We ran r2SCAN+U shifted to the HSE06 gap on Ba2UMoO6 (Fm-3m, cubic) and found that its optical absorption coefficient for vertical transitions at a wavelength of 589 nm is 0.00 per μm and its photovoltaic efficiency limit of a 0.5 μm film from direct optical transitions is 9.6 %.
When C4H7InO5 (Cmcm, orthorhombic) is calculated with r2SCAN+rVV10, the per-atom electron population of the occupied C(2p) states is 2.5, the band center ε_2p − E_VBM of occupied C states is -4.22 eV, the per-atom electron population of the occupied O(2p) states is 4.7 and the band center ε_2p − E_VBM of occupied O states is -2.70 eV.